DFT results

r2SCAN+rVV10 shifted to the HSE06 gap run on AgS2 (space group C2/m, No. 12) finished: calculated onset above band gap = 0.82 eV, onset of direct absorption at 10 per μm = 1.25 eV, efficiency of an ideal solar cell 0.5 μm thick by direct absorption = 2.0 %